Cd2In2BiSbSe2 (Pm, #6), m/n superlattice, m = 2, n = 2 by r2SCAN → average distance between Sb and its 4 nearest neighbours 2.793 Å, average distance between Bi and its 4 nearest neighbours 2.855 Å